Calculations on UIrSb (space group F-43m) with r²SCAN yield an elastic stiffness constant C12 of 94.64 GPa, an elastic stiffness constant C44 of 33.21 GPa, a largest single-site spin moment (m_max) of 2.034 μ_B, a Poisson's ratio (Voigt–Reuss–Hill average) of 0.359, a longitudinal sound velocity vl (polycrystalline) of 3.815 km s⁻¹ and a transverse sound velocity vt of the polycrystalline aggregate of 1.789 km s⁻¹.